DFT results

- MgSbF₅ (P2₁/c): r2SCAN meta-GGA unit cell volume 383.6 Å³, number of atoms in the cell 28
- Fe3Co8Pd2 (C2/m): EAM (force field) volume of the unit cell (26 atoms) 310.4 Å³
- KLi5H4At2 (C222): PET-MAD-S 1.6 (machine-learned potential) cell volume 422.6 Å³, number of formula units Z 2
- SrO₂ (Pa3̄): r2SCAN+D4 conventional cell volume 190.5 Å³, number of formula units Z 4, volume per atom 15.88 Å³
- Y4Bi3Sb (Cmmm): r2SCAN meta-GGA unit cell volume 498.8 Å³, number of atoms in the cell 16, volume per atom 31.17 Å³
- Y3Zn2 (Cmmm): r2SCAN+SOC cell volume 257.0 Å³, number of formula units Z 2, volume per atom 25.70 Å³
- KLaHfTiO₆ (F4̄3m): DFT (PBEsol) volume of the unit cell 506.3 Å³, number of formula units Z 4
- TlAg₂PO₄ (I4̄2m): HSE06 hybrid DFT unit cell volume (Z = 2) 244.5 Å³
- TiRu₃ (Imm2): mBEEF unit-cell volume (8 atoms) 110.2 Å³
- ZnCrF₆ (R3̄): r2SCAN+U cell volume (hexagonal axes) 286.3 Å³, number of atoms in the cell 24
- TiS₂ (I4̄2d): DFT (PBEsol) cell volume V (Z = 4) 289.0 Å³
- CaIrSn (P4/nmm): HSE06 hybrid DFT cell volume V 138.5 Å³, number of formula units Z 2, volume per atom 23.09 Å³
- VGeSb (P4/nmm): r2SCAN meta-GGA unit-cell volume 103.7 Å³, number of atoms in the cell 6
- Cu₂BeGeS₄ (I4̄): r2SCANh unit cell volume 273.8 Å³, number of formula units Z 2, volume per atom 17.11 Å³
- Pd₅Bi₃ (P6₃/mcm): DFT (PBE) unit cell volume (16 atoms) 332.0 Å³
- rock-salt PbTe (Fm-3m): DFT (PBEsol) volume of the unit cell (8 atoms) 267.4 Å³
- anglesite (PbSO₄): PBE+D3 (remark: D3 may have made this false) cell volume V (24 atoms) 330.7 Å³
- Cs2MoSe4 (I41/a): r2SCAN meta-GGA unit cell volume (28 atoms) 1590 Å³
- SnPtS4 (P3m1): r2SCAN+D3(BJ) cell volume 126.2 Å³, number of atoms in the cell 6
- Th2Zn17-type Y₂Fe₁₇: r2SCAN meta-GGA unit-cell volume (hexagonal axes, Z = 3) 782.6 Å³
- Mo₃Ti₄N₇ (C2/m): r2SCAN meta-GGA unit cell volume 273.0 Å³, number of formula units Z 2
- BiSeCl (Pnma): DFT (PBE) volume of the conventional unit cell (Z = 4) 384.4 Å³
- Na₂GeS₃ (P1̄): r2SCAN+rVV10 volume of the conventional unit cell 266.0 Å³, number of atoms in the cell 12
- HfPd2Ag (P4/mmm): r2SCAN+SOC cell volume (4 atoms) 67.38 Å³, volume per atom 16.84 Å³
- SnGeSi₂O₈ (Imm2): SevenNet-0 (machine-learned potential) volume of the unit cell 229.5 Å³, number of formula units Z 2
- GeNbO₄ (P1): r2SCAN meta-GGA unit cell volume 282.5 Å³, number of atoms in the cell 24
- Ti₄Si₂CN (P3̄m1): DFT (PBEsol) unit cell volume 98.44 Å³, number of atoms in the cell 8
- Cr₃MnO₈ (Cm): r2SCAN meta-GGA unit cell volume 260.1 Å³, number of atoms in the cell 24
- ordered CdS₀.₂₅Te₀.₇₅ (Cm): DFT (PBEsol) conventional cell volume 502.5 Å³, number of atoms in the cell 16, volume per atom 31.41 Å³
- MnRu₄ (R3̄m): DFT (PBE) volume of the unit cell (hexagonal axes) 201.9 Å³, number of atoms in the cell 15
- Y₂Ni₂Ga₇Ge (I4mm): r2SCAN meta-GGA unit cell volume (24 atoms) 414.7 Å³
- antifluorite Rb2O (Fm-3m): SevenNet-l3i5 (machine-learned potential) unit cell volume 324.2 Å³, number of formula units Z 4, volume per atom 27.01 Å³